DFT results

AIREBO (force field) run on C [Fmmm], sheet, 1 layer (remark: doubtful: it includes the strain energy of another functional's geometry) finished: cleavage energy = 0.29 J/m2
DFT (LDA) run on ZrSnS2Se2 [P2/m], 2D sheet, 1 monolayer finished: cleavage energy = 0.22 J/m2
MACE-MPA-0+D3(BJ) (machine-learned potential) run on Zn2GeP2Cl2 [C2], 2D sheet, 1 monolayer (remark: doubtful: it relaxed to a cell whose proportions differ from the given one's by over 8%) finished: cleavage energy = 0.40 J/m2
SevenNet-l3i5+D3(BJ) (machine-learned potential) run on W3MoS6Se2 [Cm], 2D sheet, 1 monolayer finished: cleavage energy = 0.56 J/m2
vdW-DF-cx run on SnBiSbTe4 [R3m], 2D sheet, 1 monolayer finished: cleavage energy = 0.40 J/m2
PBE+D3(BJ) run on VOCl [Pmmn], 2D sheet, 1 monolayer finished: cleavage energy = 0.26 J/m2
optB88-vdW run on TaWSe4 [C2/m], 2D sheet, 1 monolayer finished: cleavage energy = 0.42 J/m2
PET-OMat-S+D3(BJ) (machine-learned potential) run on YCl3 [C2/m], 2D sheet, 1 monolayer finished: cleavage energy = 0.15 J/m2
PBE+D3 run on m-GaTe, 2D sheet, 1 monolayer (remark: doubtful: it includes the strain energy of another functional's geometry) finished: cleavage energy = 0.38 J/m2
PBE+D3(BJ) run on 3R-MoSe2 [R3m], 2D sheet, layer count 3 finished: cleavage energy = 0.57 J/m2
SevenNet-0+D3(BJ) (machine-learned potential) run on BiSbSeTe2 [R3m], 2D sheet, layer count 2 finished: cleavage energy = 0.47 J/m2
PET-OMat-S+D3(BJ) (machine-learned potential) run on Zn2NCl [R3m], sheet, 3 layers finished: cleavage energy = 0.36 J/m2
PET-OMat-S+D3(BJ) (machine-learned potential) run on WMoSSe3 [Pmn2_1], 2D sheet, layer count 2 finished: cleavage energy = 0.56 J/m2
PBE+D3(BJ) run on ZrSnS4 [P2/m], 2D sheet, layer count 2 finished: cleavage energy = 0.37 J/m2
PBE+D3(BJ) run on BiSbI6 [R3], 2D sheet, layer count 3 finished: cleavage energy = 0.22 J/m2
vdW-DF-cx run on AlCl3 [C2/m], 2D sheet, 1 monolayer finished: cleavage energy = 0.27 J/m2